Simulation summary

HSE (33% exact exchange) defect energies in mass action gives SnS, doped with 10^18.32 cm⁻³ Li, grown at 350 °C with anion share 1 and 10^−2 bar of hydrogen, annealed at 250 °C (remark: hydrogen from H2 or its compound with the anion, whichever gives it the lower chemical potential; in holes, at the solubility limit) a log₁₀(doping limit/cm⁻³) of 19.50.

Our DFT code (r2SCAN) predicts that 4H-SiC, doped with 10^19.35 cm⁻³ Al, grown at 1600 °C with anion share 1 (remark: in holes, at the solubility limit) has a log₁₀(doping limit/cm⁻³) of 19.51.

VASP (PBEsol) predicts that zinc-doped GaSb with a dopant concentration of 10^19.7 cm⁻³, annealed at 375 °C after growth at 700 °C, an anion share of 0.5 and a hydrogen partial pressure of 10^−2.5 bar (remark: in holes, at the solubility limit) has a log₁₀(doping limit/cm⁻³) of 20.69.

HSE (33% exact exchange) defect energies in mass action gives AlAs, doped with 10^19.12 cm⁻³ Be and 10^19.1 cm⁻³ Te, grown at 900 °C with anion share 0.34 (remark: in holes, at the solubility limit) a log₁₀(doping limit/cm⁻³) of 17.60.

VASP (PBEsol with hybrid band edges) predicts that beryllium-doped GaAs with a dopant concentration of 10^17 cm⁻³, annealed at 550 °C after growth at 650 °C, an anion share of 0.8 and a hydrogen partial pressure of 10^−1 bar (remark: in holes, at the solubility limit) has a log₁₀(doping limit/cm⁻³) of 19.75.

VASP (PBEsol) predicts that SnSe, doped with 10^18.15 cm⁻³ Na, grown at 325 °C with anion share 1 and 10^−2.5 bar of hydrogen, annealed at 275 °C (remark: in holes, at the solubility limit) has a log₁₀(doping limit/cm⁻³) of 20.37.

VASP (PBEsol with hybrid band edges) predicts that gallium-doped silicon grown at 1200 °C with a dopant concentration of 10^19.71 cm⁻³ (remark: in holes, at the solubility limit) has a log₁₀(doping limit/cm⁻³) of 20.04.

HSE06 defect energies with mass action predicts that niobium-doped WS2 with a dopant concentration of 10^20.6 cm⁻³, annealed at 425 °C after growth at 1100 °C, an anion share of 0.75 and a hydrogen partial pressure of 10^−3.5 bar (remark: hydrogen from H2 or its compound with the anion, whichever gives it the lower chemical potential; in holes, at the solubility limit) has a log₁₀(doping limit/cm⁻³) of 20.63.

VASP (PBEsol) gives a crystal of CdTe grown under hydrogen at 10^0 bar, anion share 0.42 and a temperature of 950 °C, with arsenic doping of 10^18.35 per cm³ (remark: in holes, at the solubility limit) a log₁₀(doping limit/cm⁻³) of 19.56.